First-principles data

Task: estimate the r²SCAN result for NbCoNiRh (Pmmm).
Answer: shear elastic modulus 125 GPa, Young's modulus (Y) 319 GPa, Poisson coefficient 0.27, density 10.1 g cm⁻³, bulk modulus (K) 235 GPa and A^U 0.44

Q: What does r2SCAN+rVV10 give for La<sub>3</sub>YS<sub>6</sub> (R-3)?
A: The La 5d PDOS per atom integrated over occupied states is 1.7, the La 4f PDOS per atom integrated over occupied states is 0.2, the occupied La 4f band center relative to the valence band maximum is -0.92 eV, the Y 4d PDOS per atom integrated over occupied states is 1.8, the S 3p PDOS per atom integrated over occupied states is 4.8 and the occupied S 3p band center relative to the valence band maximum is -1.34 eV.